{"compound": "Nb2O14S3", "space_group": "Pna2_1, #33", "system": "copper interstitial, growth conditions most conducive to defect formation", "method": "r²SCAN with HSE06 band edges", "remark": "further charges may be stable", "charge-state +3 formation energy (E_F at the VB maximum) [eV]": -5.12, "charge-state +2 formation energy (E_F at the VB maximum) [eV]": -4.82, "charge-state +1 formation energy (E_F at the VB maximum) [eV]": -2.46}
{"compound": "rock-salt PbTe", "space_group": "Fm-3m", "system": "F on Te's site, in the growth that favours it most", "method": "r²SCAN+rVV10 with HSE06 band edges", "charge-state +1 formation energy (E_F at the VB maximum) [eV]": 0.42, "charge-state -1 formation energy (E_F at the VB maximum) [eV]": 2.46}
{"compound": "O6SnTi2", "space_group": "P-31m, #162", "system": "erbium incorporated on the tin sublattice, growth conditions most conducive to defect formation", "method": "r²SCAN with HSE06 band edges", "remark": "further charges may be stable", "charge-state -1 formation energy (E_F at the VB maximum) [eV]": 2.19}
{"compound": "As4Ga2MgSn", "space_group": "I-42m, #121", "system": "terbium incorporated on the magnesium sublattice, growth conditions most conducive to defect formation", "method": "r²SCAN+rVV10 with HSE06 band edges", "charge-state +1 formation energy (E_F at the VB maximum) [eV]": 1.41, "charge-state 0 formation energy (E_F at the VB maximum) [eV]": 2.57, "charge-state -1 formation energy (E_F at the VB maximum) [eV]": 4.40}
{"compound": "AlAuTe2", "space_group": "Ibam, #72", "system": "fluorine incorporated on the tellurium sublattice, growth conditions most conducive to defect formation", "method": "r²SCAN+rVV10 with HSE06 band edges", "charge-state +1 formation energy (E_F at the VB maximum) [eV]": 1.56, "charge-state -1 formation energy (E_F at the VB maximum) [eV]": 3.16}
{"compound": "lanthanum diarsenide", "space_group": "Cc, #9", "system": "oxygen incorporated on the arsenic sublattice, Wyck. 4a, frac. coords. 0.2 0.38 0.1, most defect-favoring growth limit", "method": "r²SCAN with HSE06 band edges", "charge-state +1 formation energy (E_F at the VB maximum) [eV]": 0.98, "charge-state 0 formation energy (E_F at the VB maximum) [eV]": 1.97, "charge-state -1 formation energy (E_F at the VB maximum) [eV]": 2.35}
{"compound": "NaPrO2", "space_group": "I41/amd", "system": "Pr on Na's site, in the growth that favours it most", "method": "r²SCAN with HSE06 band edges", "remark": "further charges may be stable", "charge-state +2 formation energy (E_F at the VB maximum) [eV]": -5.86}
{"compound": "N2WZn", "space_group": "P6_3/mmc, #194", "system": "antisite tungsten on the zinc sublattice, chemical potential limit: equilibrium with host decomposition phases", "method": "r²SCAN with HSE06 band edges", "remark": "further charges may be stable", "charge-state +3 formation energy (E_F at the VB maximum) [eV]": 3.14, "charge-state +2 formation energy (E_F at the VB maximum) [eV]": 2.59, "charge-state +1 formation energy (E_F at the VB maximum) [eV]": 2.61, "charge-state 0 formation energy (E_F at the VB maximum) [eV]": 3.51, "charge-state -1 formation energy (E_F at the VB maximum) [eV]": 4.36}